Computed values

formula & symmetry & theory & result \\
\hline
PdCu & R-3m & r2SCAN & density 10.52 g/cm³; mean distance to the nearest neighbour 2.631 Å; lattice constant a 2.705 Å; lattice constant c 12.70 Å; shortest distance from Pd to another atom 2.631 Å \\
WC-type ZrSe & - & r2SCAN & density 7.03 g/cm³; energy above competing phases -143 meV/atom; states at Fermi level 0.08 per eV per atom \\
TiIr$_3$ & P6$_3$/mmc & r2SCAN & density 18.10 g/cm³; mean distance to the nearest neighbour 2.708 Å; lattice constant a 5.486 Å; lattice constant c 4.398 Å; mean distance from the Ir site to its 12 nearest neighbours 2.726 Å \\
Ta2Nb2C3 & C2/m & r2SCAN & density 11.11 g/cm³; energy above competing phases 9 meV/atom; cohesive energy 8.04 eV/atom; states at Fermi level 0.36 per eV per atom \\
Zn$_2$BiSb$_3$ & P4$_1$ & r²SCAN+rVV10 & density 6.20 g/cm³; cohesive energy 2.38 eV/atom \\
Se$_2$O$_5$ & P2$_1$/c & r²SCAN+rVV10 & density 3.72 g/cm³ \\
Ti$_4$Mn$_3$Al & P4/mmm & r2SCAN & density 5.59 g/cm³; energy above competing phases 24 meV/atom; cohesive energy 4.22 eV/atom; states at Fermi level 0.51 per eV per atom \\
PdSn$_2$ & Pa$\bar{3}$ & r2SCAN & density 8.12 g/cm³; energy above competing phases 130 meV/atom; cohesive energy 3.75 eV/atom; states at Fermi level 0.52 per eV per atom \\